Crystal & Symmetry & Method & Result \\
\hline
NpSe2I2 & C2/m & r²SCAN+rVV10 & in-plane electron effective mass 12 m_e; electron density-of-states effective mass 8.6 m_e; 300 K effective density of conduction-band states N$_C$ 6.3e+20 per cm³; ΔE to next CB (same spin) 0.00 eV; hole effective mass 3.9 m_e; in-plane effective mass of holes 3.5 m_e \\
InAuCa4N2 & Amm2, #38 & r2SCAN & electron occupation of the 5d subshell per gold atom 9.8; E$_F$-referenced center of mass of the occupied Au 5d partial DOS -4.49 eV; electron occupation of the 5s subshell per indium atom 1.6; E$_F$-referenced center of mass of the occupied In 5s partial DOS -5.43 eV; electron occupation of the 5p subshell per indium atom 2.6; E$_F$-referenced center of mass of the occupied In 5p partial DOS -2.04 eV \\